| crystal | symmetry | method | result |
|---|---|---|---|
| NiPt5 | C2/m | r²SCAN | elastic constant C$_{44}$ 75.4 GPa; elastic constant C$_{55}$ 78.3 GPa; elastic constant C$_{66}$ 77.2 GPa; elastic constant C$_{15}$ 19.2 GPa; elastic constant C$_{25}$ -21.5 GPa; elastic constant C$_{35}$ -4.4 GPa |
| SrPtNpO6 | P-31c | HSE06 | calculated smallest direct gap 2.98 eV |